strained cells' stresses (r2SCAN) predicts that tetragonal ordered Mg0.5Hg0.5SiP2 (space group I-4, tetragonal) has an input longitudinal modulus for the AMSET calculation of 137 GPa.
strained cells' stresses (r2SCAN) gives cubic Cu3TaTe4 (space group P-43m, cubic) (temperature: 600, bands: hse06, carriers: holes, doping: 19) an input longitudinal modulus for the AMSET calculation of 65 GPa.